Simulation summary

SrSn2Te3 (Pmc21) | r2SCAN+rVV10 | unit-cell volume (12 atoms) 402.6 Å³
NbSi (Cmcm, No. 63) | r²SCAN | volume of the unit cell (Z = 4) 122.5 Å³ | volume per atom 15.32 Å³
Cs₃PSeS₂ (Cm, No. 8) | r²SCAN | volume of the unit cell 501.3 Å³ | number of atoms in the cell 14
calcite-type YbBO₃ | r²SCAN | unit cell volume (hexagonal axes, 30 atoms) 342.3 Å³
K₂BiNpO₆ (Fm3̄m, No. 225) | r²SCAN | volume of the unit cell 648.4 Å³ | number of formula units Z 4
RhPt₃Al (Cmcm, No. 63) | r²SCAN | unit cell volume 291.8 Å³ | number of formula units Z 4
ZrNb₃Fe₈ (P4̄m2, No. 115) | r²SCAN | cell volume V 167.9 Å³ | number of formula units Z 1 | volume per atom 13.99 Å³
CaB₂S₄ (Pbcn, No. 60) | r²SCAN | unit cell volume 572.9 Å³ | number of formula units Z 4
CsAu3Se2 (P-3m1) | PET-OMat-S (machine-learned potential) | unit-cell volume (6 atoms) 208.1 Å³
CaFeP₂O₇ (P1̄, No. 2) | r2SCAN+U | unit cell volume (Z = 2) 270.6 Å³
ZrTi₄V₂N₇ (R3m, No. 160) | SevenNet-l3i5 (machine-learned potential) | cell volume (hexagonal axes) 408.3 Å³ | number of atoms in the cell 42
HfTa₃Se₇O (Pmm2, No. 25) | GGA-PBEsol | conventional cell volume 270.0 Å³ | number of formula units Z 1